Simulation summary

HfMoIr6 [P4/mmm] | DFT-r2SCAN | bare intraband plasma frequency ħω_p 5.20 eV | minimum principal-axis bare plasma energy ħω_p,min 5.12 eV | opaque-surface solar absorptance α_sol 36 % | luminous transmittance of a 10 nm thick film 9 % | width of the hyperbolic region 0.00 eV | average interband ε₂ between 800 and 2500 nm 41